* Zr4AuZn in P4/mmm: r2SCAN energy of formation -0.33 eV per atom